First-principles data

r²SCAN+SOC predicts that Li5AgSe3 (C2/c) has a valence-band split-off energy of 0.24 eV, a valence-band spin splitting Δ<sub>v</sub> of 0.00 meV, a linear-in-k valence-band spin-splitting parameter of 0.00 eV Å, an energy separation of the spin-split conduction bands of 0.00 meV and a conduction-band spin-splitting constant α of 0.00 eV Å.

DFT (r2SCAN) gives CaS2O5 (C2/c) (on the lattice of CaSe2O5) an electron effective mass m* of 2.06 m_0.